Calculated properties

## orthorhombic BaPdP2O7 (space group Pnma)
r²SCAN results
ΔE_hull: 0.0 meV per atom
E_coh: 5.35 eV per atom
D_calc: 4.32 g/cc

## RbPuTeBr2 (space group Cmcm)
r2SCAN+rVV10 results
ΔE_hull: 67 meV per atom
E_coh: 3.75 eV per atom
D_calc: 5.50 g/cc
formation energy per atom including spin-orbit coupling: -1.734 eV per atom

## rhombohedral Na3In3CrO8 (space group R-3m)
r2SCAN+U results
ΔE_hull: 82 meV per atom
D_calc: 5.20 g/cc

## monoclinic LiInTeS (space group Cc)
r2SCAN+rVV10 results
ΔE_hull: 19 meV per atom
E_coh: 3.38 eV per atom
D_calc: 4.30 g/cc
formation energy per atom including spin-orbit coupling: -0.914 eV per atom

## K2InCrBr6 (space group P21/c)
r2SCAN+U+rVV10 results
ΔE_hull: 53 meV per atom
D_calc: 3.87 g/cc

## triclinic C22H32N2O11 (space group P1)
r2SCAN+rVV10 results
ΔE_hull: 135 meV per atom
E_coh: 4.71 eV per atom
D_calc: 1.44 g/cc

## rhombohedral SrBi2S4 (space group R-3m)
r2SCAN+rVV10 results
ΔE_hull: 63 meV per atom
E_coh: 3.75 eV per atom
D_calc: 5.67 g/cc
formation energy per atom including spin-orbit coupling: -0.893 eV per atom

## monoclinic C3H12Li2N6O7S (space group C2/c)
r2SCAN+rVV10 results
ΔE_hull: 2 meV per atom
E_coh: 4.34 eV per atom
D_calc: 1.74 g/cc

## Rb2Cu3RhF12 (space group R-3m)
r2SCAN+U results
ΔE_hull: 21 meV per atom
D_calc: 4.10 g/cc

## KLiCe2Se4 (space group Cmcm)
r2SCAN+rVV10 results
ΔE_hull: 8 meV per atom
E_coh: 4.72 eV per atom
D_calc: 4.66 g/cc

## monoclinic Hg3PaTe2Cl6 (space group P21/c)
r2SCAN+rVV10 results
ΔE_hull: 0.0 meV per atom
E_coh: 3.13 eV per atom
D_calc: 5.87 g/cc
formation energy per atom including spin-orbit coupling: -1.297 eV per atom

## orthorhombic caesium octahydrotriborate (space group Cmcm)
r²SCAN results
ΔE_hull: 41 meV per atom
E_coh: 3.44 eV per atom
D_calc: 2.06 g/cc

## cubic Cs2RbCeCl6 (space group Fm-3m)
r2SCAN+U results
ΔE_hull: 45 meV per atom
D_calc: 2.94 g/cc

## monoclinic slaked lime (space group C2/c)
r²SCAN results
ΔE_hull: 20 meV per atom
E_coh: 4.48 eV per atom
D_calc: 2.55 g/cc
observed: Ca(OH)2 (P-3m1): cohesive energy 4.3487 eV per atom (298 K, standard enthalpy of atomisation), density 2.23 g/cm³ (298 K)

## triclinic C15H12N2O (space group P-1)
r2SCAN+rVV10 results
ΔE_hull: 209 meV per atom
E_coh: 5.24 eV per atom
D_calc: 1.39 g/cc

## K3AsF6 (space group P21/c)
r²SCAN results
ΔE_hull: 71 meV per atom
E_coh: 3.74 eV per atom
D_calc: 2.91 g/cc

## monoclinic C9H15CoNO7P2 (space group Cc)
r2SCAN+rVV10 results
ΔE_hull: 136 meV per atom
E_coh: 4.71 eV per atom
D_calc: 1.97 g/cc

## rhombohedral TlCd2PaO6 (space group R3)
r²SCAN results
ΔE_hull: 58 meV per atom
E_coh: 4.78 eV per atom
D_calc: 8.70 g/cc
formation energy per atom including spin-orbit coupling: -2.013 eV per atom

## orthorhombic AmP2O7 (space group Pca21)
r²SCAN results
ΔE_hull: 4 meV per atom
E_coh: 5.48 eV per atom
D_calc: 4.42 g/cc
formation energy per atom including spin-orbit coupling: -2.622 eV per atom

## monoclinic BiMnO4 (space group P2/c)
r2SCAN+U results
ΔE_hull: 100 meV per atom
D_calc: 7.10 g/cc
formation energy per atom including spin-orbit coupling: -1.365 eV per atom

## monoclinic RbNa3Tl2I6 (space group C2/m)
r2SCAN+rVV10 results
ΔE_hull: 19 meV per atom
E_coh: 2.71 eV per atom
D_calc: 4.80 g/cc
formation energy per atom including spin-orbit coupling: -1.206 eV per atom

## Sr5Pb3ZnO12 (space group P-62m)
r²SCAN results
ΔE_hull: 6 meV per atom
E_coh: 4.65 eV per atom
D_calc: 6.86 g/cc
formation energy per atom including spin-orbit coupling: -2.091 eV per atom

## trigonal NaAgPuCl6 (space group P-31c)
r2SCAN+rVV10 results
ΔE_hull: 8 meV per atom
E_coh: 3.58 eV per atom
D_calc: 4.19 g/cc
formation energy per atom including spin-orbit coupling: -1.823 eV per atom

## triclinic V3Mo(PO4)6 (space group P1)
r2SCAN+U results
ΔE_hull: 29 meV per atom
D_calc: 3.11 g/cc

## Tl2NbBr6 (space group P21/c)
r2SCAN+rVV10 results
ΔE_hull: 0.0 meV per atom
E_coh: 3.30 eV per atom
D_calc: 5.88 g/cc
formation energy per atom including spin-orbit coupling: -0.997 eV per atom

## tetragonal Am3Si6N11 (space group P4bm)
r²SCAN results
ΔE_hull: 0.0 meV per atom
E_coh: 5.72 eV per atom
D_calc: 7.13 g/cc
formation energy per atom including spin-orbit coupling: -1.361 eV per atom

## orthorhombic Ba3Hf2S7 (space group Cmmm)
r2SCAN+rVV10 results
ΔE_hull: 75 meV per atom
E_coh: 5.61 eV per atom
D_calc: 5.34 g/cc
formation energy per atom including spin-orbit coupling: -2.145 eV per atom

## triclinic C8H16Mn3N6O16 (space group P-1)
r2SCAN+U+rVV10 results
ΔE_hull: 115 meV per atom
D_calc: 2.16 g/cc

## monoclinic CaYbAt4 (space group P2/m)
r2SCAN+rVV10 results
remark: One compound that might be among its lowest competing phases, Yb6At13 (structure by analogy, space group P-1, with 38 atoms in its primitive cell), went uncalculated, so the energy above the hull may be too low
ΔE_hull: 0.0 meV per atom

## monoclinic Ba2LaInTe4 (space group P2/m)
r2SCAN+rVV10 results
ΔE_hull: 97 meV per atom
E_coh: 4.29 eV per atom
D_calc: 5.48 g/cc
formation energy per atom including spin-orbit coupling: -1.617 eV per atom

## BaAg2SiSe2S2 (space group C2)
r2SCAN+rVV10 results
ΔE_hull: 13 meV per atom
E_coh: 4.11 eV per atom
D_calc: 5.18 g/cc

## orthorhombic Sr(AsF3)(AsF6)2 (space group P212121)
r²SCAN results
ΔE_hull: 0.0 meV per atom
E_coh: 3.88 eV per atom
D_calc: 3.18 g/cc